Computed values

nickel(001)/tantalum pentoxide (110) (B-type pentoxide structure) stack by r2SCAN+rVV10 (remark: this method failed a lab check: a work of adhesion's change between two substrates) -> work of interfacial separation per unit area 1.52 J/m2, adhesion energy Wad (capped at twice the metal's surface energy) 1.52 J/m2, contact angle 118 degrees
SrRu2GeN (Cmcm) by r2SCAN meta-GGA (remark: metallic, and in good metals electrons carry most of the heat) -> B/G 2.32, longitudinal elastic wave velocity (vl) 5.52 km/s, transverse speed of sound 2.89 km/s, mean sound speed 3.23 km/s, Debye temperature θD 379 K, minimum phonon thermal conductivity 0.98 W/m·K